r2SCAN+rVV10 predicts that cubic NaH(100) covered by tetragonal Ti5Te4(110) has a shortest distance across of 1.90 Å and an interface dipole of 1.41 eV.
r2SCAN+rVV10 gives SiO2(001) [P43212] covered by tetragonal CaWO4(001) a shortest distance across of 1.62 Å.
r2SCAN+rVV10 gives monoclinic Cu2SiS3(010) covered by hexagonal YGa2(0001) a shortest distance across of 2.67 Å and an interface dipole of -1.38 eV.
r2SCAN+rVV10 gives Fm-3m Cu(111) on P2/c GdTaO4(010) a shortest distance across of 2.09 Å and an interface dipole of 0.974 eV.
r2SCAN+rVV10 gives hexagonal WS2(0001) covered by monoclinic Ni5Ge3(001) a shortest distance across of 2.18 Å and an interface dipole of 0.11 eV.
r2SCAN+rVV10 predicts that hexagonal Na3As(0001) covered by trigonal Ni2In3(0001) has a shortest distance across of 2.78 Å and an interface dipole of 2.59 eV.
r2SCAN+rVV10 gives cubic TiN(100) covered by hexagonal Ti3Se4(10-10) a shortest distance across of 1.99 Å.
r2SCAN+rVV10 gives P-6m2 ZrTe(10-11) on P42/nmc HfO2(100) a shortest distance across of 2.02 Å and an interface dipole of 0.92 eV.
r2SCAN+rVV10 predicts that Fm-3m HfN(100) on R-3m NaYS2(10-11) has a shortest distance across of 2.49 Å and an interface dipole of -0.41 eV.
r2SCAN+rVV10 gives orthorhombic Sb2Se3(100) covered by hexagonal Pt2Si3(10-10) a shortest distance across of 2.31 Å and an interface dipole of 0.41 eV.
r2SCAN+rVV10 predicts that cubic HfO2(110) covered by tetragonal Mo5Si3(110) has a shortest distance across of 2.08 Å and an interface dipole of 1.44 eV.
r2SCAN+rVV10 predicts that P42/mnm FeGa3(001) on F-43m InP(100) has a shortest distance across of 2.22 Å.